Computed values

DFT-PBEsol gives InAsS4 (I-4) an elastic modulus C33 of 30.03 GPa, an elastic modulus C44 of 16.58 GPa, a Poisson's ratio from the Hill-averaged bulk and shear moduli of 0.256, a vL (polycrystal) of 3.025 km s⁻¹, a transverse wave speed cT in a polycrystalline solid of 1.731 km s⁻¹ and a Debye temperature (elastic) of 195.6 K. r²SCAN+rVV10 gives Ni2MoS5 (P3m1) a largest site-resolved magnetic moment of 0.90 μB, a μ0M of 0.01 T and a magnitude of the spin polarisation of the Fermi-level density of states of 38 %. r²SCAN+rVV10 gives MgCl2(0001) (P-3m1) grown on K2PtS2(011) (Immm) an ideal work of separation of 0.210 J/m^2, a shortest nearest-neighbor distance across the interface of 3.21 angstrom and an interfacial dipole of -0.0908 eV. HSE06 + spin-orbit coupling predicts that Ge/AlAs0.5P0.4375Sb0.0625 on GaAs(110) has a hole barrier from Ge into AlAs0.5P0.4375Sb0.0625 of 1.247 eV, a computed band gap of Ge of 0.711 eV and a computed band gap of AlAs0.5P0.4375Sb0.0625 of 1.824 eV. r²SCAN+rVV10 with HSE06 band edges gives a C dopant on an As site in Ge2SiAs3 (C2/m) (most favourable growth environment for this defect, position 4i, (x, y, z) = (0.04, 0, 0.33)) an E_f(q = 0, EF = E_VBM) of 2.90 eV and an E_f(q = -1, EF = E_VBM) of 2.94 eV. r²SCAN + spin-orbit coupling predicts that La3Cr2N6 (I4/mmm) has a magnetocrystalline anisotropy K of 0.35 MJ/m³ and a MCA energy of 0.16 meV per magnetic atom. r²SCANh gives Li3BrICl (Cc) ((100)-plane biaxial strain: -1.5%) a computed direct band gap of 5.652 eV. r²SCAN with HSE06 band edges predicts that a missing Ta atom in wolframite-type GaTaO4 (P2/c) (remark: further charges may be stable) has a trap level Et − Ev (-1/-4) of 2.50 eV, a trap depth Ec − Et (-1/-4) of 2.65 eV, a trap level Et − Ev (-4/-5) of 2.73 eV and a trap depth Ec − Et (-4/-5) of 2.42 eV. r²SCAN+rVV10 predicts that TaNb2Se4S2 (Cm) has a rigidity modulus of 27.3 GPa, an elastic modulus (E) of 69.0 GPa, a Poisson ratio of 0.26, a crystallographic density Dx of 6.40 g cm⁻³, a bulk modulus (K) of 37.4 GPa and a universal elastic anisotropy index of 5.9. DFT-HSE06 predicts that Na3MgIn3Br8 (R-3m) has a computed electronic band gap of 2.85 eV. DFT-r2SCAN gives BaPtAl9 (P6_3/mmc) an elastic stiffness C11 of 110 GPa, an elastic stiffness C12 of 47.7 GPa, an elastic stiffness C13 of 54.2 GPa, an elastic stiffness C33 of 189 GPa and an elastic stiffness C44 of 53.0 GPa. DFT-HSE06 predicts that PdAlIrO6 (P-31c) has a computed single-spin-channel band gap of 1.87 eV. DFT-r2SCAN gives La2CoCuN (P4/mmm) a partial DOS of La 5d states at EF per eV and La atom of 0.71, a partial DOS of La 4f states at EF per eV and La atom of 0.098, a partial DOS of Co 3d states at EF per eV and Co atom of 0.63, a partial DOS of Cu 3d states at EF per eV and Cu atom of 0.10 and a partial DOS of N 2p states at EF per eV and N atom of 0.090. r²SCAN+rVV10 predicts that cubic antiperovskite Ba3SbN (Pm-3m) has a total DOS at the Fermi energy calculated with SOC of 0.03 per eV per atom. r²SCAN+U and HSE06 gives rutile NiF2 an ωLO,max of 556 cm⁻¹. DFT-r2SCAN gives K2TlCl3 (Immm) ((100)-plane biaxial strain: +1%) a lowest ω_opt(Γ) (< 0 if imaginary) of 45.35 cm⁻¹.